According to r²SCAN, Al1 Ge1 Zr1 [Cmcm] has an average imaginary part of the interband relative permittivity (800–2500 nm) of 21. According to r²SCAN, Co6 Fe6 Y1 [Immm] has a cell volume per atom of 12.7 Å^3/atom. According to r²SCAN, FrAlF4·2H2O [C2/c] has a density of states effective mass for electrons of 0.46 mₑ, a 300 K effective density of conduction-band states NC of 8e+18 cm⁻³, a spacing of the two lowest CBs of 1.97 eV, a hole effective mass mh* of 12 mₑ, a hole density-of-states effective mass of 8.5 mₑ and an effective valence band density of states (300 K) of 6.3e+20 cm⁻³. At the r2SCAN+rVV10 level, In2 Si1 Te1 [I-42d] shows a bulk modulus of 48 GPa. At the r²SCAN level, Be1 Hg3 S4 [I-42m] shows a slope of Eg(T) at room temperature of 0.11 meV/K, a zero-point renormalisation (ZPR) of Eg of -80 meV, a total bandgap shift (zero-point + thermal) at room temperature of -22 meV, a temperature-induced bandgap shift from 0 K to 300 K of 58 meV and an average electronic dielectric constant of 7.90. At the r2SCAN and r2SCAN+rVV10 level, As1 Ba4 O1 Sb1 [Cmcm] (remark: has imaginary modes) shows an ε∞ of 7.82, a refractive index (RI) of 2.80, a birefringence of 0.080, a sub-bandgap reflectance of 0.224, an electronic contribution to the polarizability of 39.8 Å³ per formula unit and a highest polar longitudinal optical phonon frequency of 278 cm^-1. According to r2SCAN+rVV10, a-Si0.65Al0.21B0.14O0.68N0.76 (remark: a learned potential made the glass) has a dens. of 2.747 g/cm³, a Young modulus of 162.661 GPa, an average number of nearest neighbors per cation of 3.927, a bond length averaged over all bonds of 1.705 Å and a formation energy E_f of -1.880 eV/atom. According to HSE, F_i migration in bixbyite In2O3 (1- charge state) has a migration barrier for 3D diffusion of 1.78 eV. At the r2SCAN+rVV10 level, Au2 Na1 Te2 Tl1 [P-3m1] shows an imaginary part of the dielectric constant due to interband transitions at 0.5 eV of 11, an imaginary part of the dielectric constant due to interband transitions at 0.75 eV of 10, an imaginary part of the dielectric constant due to interband transitions at 1 eV of 8.7, an imaginary part of the dielectric constant due to interband transitions at 1.25 eV of 7.2, an imaginary part of the dielectric constant due to interband transitions at 1.5 eV of 6.3 and an imaginary part of the dielectric constant due to interband transitions at 2 eV of 5.5. At the r2SCAN+U level, Ca1 Mo1 O3 [P21/c] shows a vib. free energy (50 K) of 63 meV/atom, a vib. free energy (100 K) of 62 meV/atom, a vib. free energy (200 K) of 53 meV/atom, a vib. free energy (298 K) of 37 meV/atom, a vib. free energy (600 K) of -49 meV/atom and a vib. free energy (1000 K) of -219 meV/atom. According to r2SCAN+rVV10 with HSE06 band edges, N on S's site in HgCdS2 [Pna21] (site 4a at 0.08 0.62 0.63) has a (+3/+2) thermodynamic transition level above the valence band edge of 0.36 eV and a (+3/+2) thermodynamic transition level below the conduction band edge of 0.97 eV. According to r2SCAN+rVV10, Br4 K1 Na3 [Cmmm] has a dNN(Na–Br) of 2.93 Å and a dNN(K–Br) of 3.15 Å. According to r2SCAN+U, 3R-AgFeO2 (for T = 600 K) has a lattice component of thermal conductivity (κl) of 8.5 W/(m K), a monoisotopic lattice thermal conductivity of 8.6 W/(m K), a κph with boundary scattering for 100 nm grains of 6.6 W/(m K), a thermal diffusivity α (lattice only) of 2.7 mm²/s, a heat capacity at constant volume (Cv) of 3.14 MJ/(m³ K) and a heat-capacity-weighted anharmonic phonon linewidth as a percentage of frequency of 4.4. At the r²SCAN level, Al2 Ba2 Sn2 Sr1 [Immm] shows an imaginary part of the dielectric constant due to interband transitions at 0.5 eV of 4.9, an imaginary part of the dielectric constant due to interband transitions at 0.75 eV of 7.5, an imaginary part of the dielectric constant due to interband transitions at 1 eV of 12, an imaginary part of the dielectric constant due to interband transitions at 1.25 eV of 11, an imaginary part of the dielectric constant due to interband transitions at 1.5 eV of 12 and an imaginary part of the dielectric constant due to interband transitions at 2 eV of 15. At the r²SCAN level, Ti3TaGa2C2 [P3m1] shows a mean Bader charge on titanium atoms of 1.51 e, a mean Bader charge on tantalum atoms of 1.30 e, a mean Bader charge on gallium atoms of -0.87 e and a mean Bader charge on carbon atoms of -2.05 e. According to r2SCAN+rVV10, Ag1 Cs2 Np3 S8 [P1] has an effective valence band density of states (300 K) of 6e+19 cm⁻³, an energy offset ΔE to the next same-spin valence band of 0.07 eV and an energy separation between the spin-up and spin-down valence-band maxima of 0.23 eV.